First-principles data

Compound; Symmetry; System; Functional; Result; experiment
SrLu2HfO6; R3; -; r2SCAN; "density 8.52 g/cm³; energy above competing phases 57 meV/atom; cohesive energy 7.08 eV/atom"; -
Pd2B; Pnma; -; r2SCAN; "density 9.81 g/cm³; energy above competing phases 131 meV/atom; cohesive energy 4.94 eV/atom; states at Fermi level 0.28 per eV per atom"; Pd2B (orthorhombic, Pnnm): density = 9.93 g/cm³ (theoretical density from lattice)
Tl4SnS3; I4cm; -; r2SCAN; "density 7.60 g/cm³; energy above competing phases 59 meV/atom; cohesive energy 2.95 eV/atom"; Tl4SnS3 (tetragonal, P4/ncc): density = 7.84 g/cm³
Ce4Rh3; I-43d; -; PBE; "density 8.75 g/cm³; energy above competing phases 4 meV/atom; cohesive energy 5.59 eV/atom; states at Fermi level 2.64 per eV per atom"; -
Li2Ce2Bi3; R-3m; -; PBE; "density 7.22 g/cm³; energy above competing phases 43 meV/atom; cohesive energy 3.46 eV/atom; states at Fermi level 1.57 per eV per atom"; -
CaPdAl; Pbcm; -; r2SCAN; "density 4.61 g/cm³; energy above competing phases -6 meV/atom; cohesive energy 4.01 eV/atom; states at Fermi level 0.37 per eV per atom"; -
RbMn2(PO4)2; P-1; -; r2SCAN; "density 3.53 g/cm³; cohesive energy 5.12 eV/atom"; -
TaRh3H; Pm-3m; -; r2SCAN; "density 13.60 g/cm³; energy above competing phases 14 meV/atom; cohesive energy 5.83 eV/atom; states at Fermi level 0.57 per eV per atom"; -
HfTaB2P; P3m1; -; r2SCAN; "density 11.22 g/cm³; energy above competing phases 56 meV/atom; cohesive energy 7.01 eV/atom; states at Fermi level 0.13 per eV per atom"; -
BiRu2Mo4Se8; P-1; -; r2SCAN+rVV10; "density 7.62 g/cm³; energy above competing phases 125 meV/atom; cohesive energy 4.59 eV/atom; states at Fermi level 0.46 per eV per atom"; -
LiCuPd2Cl6; P-1; -; r2SCAN+rVV10; "density 3.98 g/cm³; energy above competing phases 44 meV/atom; cohesive energy 3.20 eV/atom"; -
Mn4Fe3ZnC2; I4/mmm; -; r2SCAN; "density 6.72 g/cm³; energy above competing phases 106 meV/atom; cohesive energy 4.32 eV/atom; states at Fermi level 0.56 per eV per atom"; -
BaRhGe3; I4mm; -; r2SCAN; "density 7.17 g/cm³; energy above competing phases 10 meV/atom; cohesive energy 4.41 eV/atom; states at Fermi level 0.35 per eV per atom"; -
ReMnB; P6222; -; r2SCAN; "density 12.84 g/cm³; energy above competing phases -12 meV/atom; cohesive energy 5.98 eV/atom; states at Fermi level 0.33 per eV per atom"; -
Cu2GeTe2; P-3m1; -; r2SCAN; "density 6.85 g/cm³; energy above competing phases 149 meV/atom; cohesive energy 3.20 eV/atom"; -
MgCrN2; P63/mmc; -; r2SCAN; "density 5.00 g/cm³; energy above competing phases 54 meV/atom; cohesive energy 4.51 eV/atom"; -
HBO2; Pmn21; -; r2SCAN; "density 2.85 g/cm³; energy above competing phases 154 meV/atom; cohesive energy 5.41 eV/atom"; HBO2 (phase not stated): density = 2.486 g/cm³
Mn2Cu3Ge3; P63/mcm; -; r2SCAN; "density 7.08 g/cm³; cohesive energy 3.68 eV/atom; states at Fermi level 0.30 per eV per atom"; -
BaPd2Al2; I4/mmm; -; r2SCAN; "density 5.93 g/cm³; cohesive energy 4.16 eV/atom; states at Fermi level 0.56 per eV per atom"; -
K4PbO3; Cc; non-spin-polarized; r2SCAN; "density 3.72 g/cm³; cohesive energy 3.17 eV/atom"; -
CsMo2O2(PO4)(P2O7); P2/c; -; r2SCAN+U; "density 3.61 g/cm³; energy above competing phases -2 meV/atom"; -
Rb2NaLaP2; Ibam; -; r2SCAN; "density 3.19 g/cm³; energy above competing phases 24 meV/atom; cohesive energy 3.03 eV/atom"; -
Li2CoGeO4; Pc; -; PBE; "density 3.88 g/cm³; energy above competing phases 49 meV/atom; cohesive energy 4.71 eV/atom"; -
Li2Ti2O5; P2/m; -; r2SCAN; "density 3.58 g/cm³; energy above competing phases 38 meV/atom; cohesive energy 5.95 eV/atom"; Li2Ti2O5 (cubic): density = 3.5 g/cm³
CsRhF4; P4/mbm; -; r2SCAN+rVV10; "density 5.36 g/cm³; cohesive energy 3.99 eV/atom"; -
Zn2H3(BF4); Pmn21; -; r2SCAN+rVV10; "density 3.13 g/cm³; energy above competing phases 46 meV/atom; cohesive energy 3.59 eV/atom"; -
PH3S; R3m; -; r2SCAN+D4; "density 1.67 g/cm³; energy above competing phases -19 meV/atom"; -
SmCuO3; R-3c; -; r2SCAN; "density 7.94 g/cm³; energy above competing phases 22 meV/atom"; -
MgHf2Pd2; P4/mbm; -; PBE; "density 10.22 g/cm³; energy above competing phases 44 meV/atom; cohesive energy 4.90 eV/atom; states at Fermi level 0.66 per eV per atom"; -
BiRhO3; R3m; -; r2SCAN; "density 9.10 g/cm³; energy above competing phases 148 meV/atom; cohesive energy 4.18 eV/atom"; -
LuGaWO6; P312; -; r2SCAN; "density 8.19 g/cm³; energy above competing phases 55 meV/atom; cohesive energy 6.26 eV/atom"; -
YSiBr; P-3m1; -; r2SCAN+rVV10; "density 4.44 g/cm³; energy above competing phases 4 meV/atom; cohesive energy 4.92 eV/atom; states at Fermi level 0.22 per eV per atom"; -